monoclinic La3Au4Al7 [C2/m, monoclinic] by r2SCAN meta-GGA -> unscreened plasma energy of free electrons 3.24 eV, least unscreened plasma energy over polarisations 2.52 eV, lowest plasmon 13.62 eV, plasmonic quality −ε1/ε2 at 633 nm 0.20, sunlight absorbed by an opaque piece 39 %, daylight through a 10 nm film 23 %
tetragonal Mn3Pt [P-4m2, tetragonal] by r2SCAN meta-GGA -> unscreened plasma energy of free electrons 3.79 eV, least unscreened plasma energy over polarisations 3.44 eV, lowest plasmon 11.24 eV, sunlight absorbed by an opaque piece 47 %, daylight through a 10 nm film 23 %, width of hyperbolic range 0.00 eV